At the r2SCAN meta-GGA level, ScBaS2F [P4/mmm] shows an rms vibrational amplitude of barium in the c direction at 298 K of 0.091 Å, an rms vibrational amplitude of barium in a direction perpendicular to c at 298 K of 0.118 Å, an rms vibrational amplitude of scandium in the c direction at 298 K of 0.070 Å, an rms vibrational amplitude of scandium in a direction perpendicular to c at 298 K of 0.079 Å, an rms vibrational amplitude of sulfur in the c direction at 298 K of 0.116 Å and an rms vibrational amplitude of sulfur in a direction perpendicular to c at 298 K of 0.085 Å.
According to r2SCAN+U+rVV10, Cs4Bi2MnCl12 [R-3m] has an rms vibrational amplitude of chlorine in the c direction at 298 K of 0.185 Å and an rms vibrational amplitude of chlorine in a direction perpendicular to c at 298 K of 0.185 Å.
At the r2SCAN meta-GGA level, ZnAg2BaF8 [P-1] shows a Zn a-axis RMS displacement at 298 K of 0.116 Å, a b-axis RMS displacement of Zn at 298 K of 0.100 Å, an rms vibrational amplitude of zinc in the c direction at 298 K of 0.096 Å, a F a-axis RMS displacement at 298 K of 0.144 Å, a b-axis RMS displacement of F at 298 K of 0.139 Å and an rms vibrational amplitude of fluorine in the c direction at 298 K of 0.133 Å.
According to r2SCAN meta-GGA, Al3NiEr3Ge2 [P-62m] has an rms vibrational amplitude of germanium in the c direction at 298 K of 0.067 Å and an rms vibrational amplitude of germanium in a direction perpendicular to c at 298 K of 0.076 Å.
According to r2SCAN+U, RuPtCoO6 [P-31c] has an rms vibrational amplitude of cobalt in the c direction at 298 K of 0.078 Å, an rms vibrational amplitude of cobalt in a direction perpendicular to c at 298 K of 0.067 Å, an rms vibrational amplitude of platinum in the c direction at 298 K of 0.062 Å, an rms vibrational amplitude of platinum in a direction perpendicular to c at 298 K of 0.055 Å, an rms vibrational amplitude of ruthenium in the c direction at 298 K of 0.065 Å and an rms vibrational amplitude of ruthenium in a direction perpendicular to c at 298 K of 0.060 Å.
According to r2SCAN meta-GGA, Re3Ba5O15Cl [P63cm] has an rms vibrational amplitude of barium in the c direction at 298 K of 0.102 Å, an rms vibrational amplitude of barium in a direction perpendicular to c at 298 K of 0.099 Å, an rms vibrational amplitude of rhenium in the c direction at 298 K of 0.087 Å, an rms vibrational amplitude of rhenium in a direction perpendicular to c at 298 K of 0.085 Å, an rms vibrational amplitude of oxygen in the c direction at 298 K of 0.127 Å and an rms vibrational amplitude of oxygen in a direction perpendicular to c at 298 K of 0.116 Å.
At the r2SCAN meta-GGA level, Ca4OCl6 [P63mc] shows an rms vibrational amplitude of calcium in the c direction at 298 K of 0.111 Å, an rms vibrational amplitude of calcium in a direction perpendicular to c at 298 K of 0.123 Å, an rms vibrational amplitude of oxygen in the c direction at 298 K of 0.098 Å, an rms vibrational amplitude of oxygen in a direction perpendicular to c at 298 K of 0.098 Å, an rms vibrational amplitude of chlorine in the c direction at 298 K of 0.124 Å and an rms vibrational amplitude of chlorine in a direction perpendicular to c at 298 K of 0.124 Å.
At the r2SCAN meta-GGA level, BaZr4P6O24 [R-3] shows an rms vibrational amplitude of oxygen in the c direction at 298 K of 0.114 Å and an rms vibrational amplitude of oxygen in a direction perpendicular to c at 298 K of 0.114 Å.
According to r2SCAN+rVV10, CuMnIn2Te4 [I-42m] has an rms vibrational amplitude of copper in the c direction at 298 K of 0.171 Å, an rms vibrational amplitude of copper in a direction perpendicular to c at 298 K of 0.159 Å, an rms vibrational amplitude of manganese in the c direction at 298 K of 0.167 Å, an rms vibrational amplitude of manganese in a direction perpendicular to c at 298 K of 0.153 Å, an rms vibrational amplitude of indium in the c direction at 298 K of 0.162 Å and an rms vibrational amplitude of indium in a direction perpendicular to c at 298 K of 0.167 Å.
At the r2SCAN meta-GGA level, Li8GeO6 [P63cm] shows an rms vibrational amplitude of lithium in the c direction at 298 K of 0.102 Å, an rms vibrational amplitude of lithium in a direction perpendicular to c at 298 K of 0.103 Å, an rms vibrational amplitude of germanium in the c direction at 298 K of 0.064 Å, an rms vibrational amplitude of germanium in a direction perpendicular to c at 298 K of 0.065 Å, an rms vibrational amplitude of oxygen in the c direction at 298 K of 0.080 Å and an rms vibrational amplitude of oxygen in a direction perpendicular to c at 298 K of 0.081 Å.
At the r2SCAN meta-GGA level, Cs2TiI6O18 [R-3] shows an rms vibrational amplitude of oxygen in the c direction at 298 K of 0.141 Å and an rms vibrational amplitude of oxygen in a direction perpendicular to c at 298 K of 0.140 Å.
According to r2SCAN+U, FeNiMg30O32 [P4/mmm] has an rms vibrational amplitude of oxygen in the c direction at 298 K of 0.063 Å and an rms vibrational amplitude of oxygen in a direction perpendicular to c at 298 K of 0.063 Å.